Within r²SCAN+rVV10, Ba2AuGaP (P2_1/m, no. 11) is found to have a convex hull distance ΔE_hull of 57 meV/atom, an energy of cohesion of 3.87 eV atom⁻¹, a DOS at the Fermi level of 0.40 per eV per atom, a band-structure Sommerfeld coefficient γ_band of 4.65 mJ/(mol K²), a density of 6.35 g/cm3 and a formation energy with SOC of -0.905 eV atom⁻¹.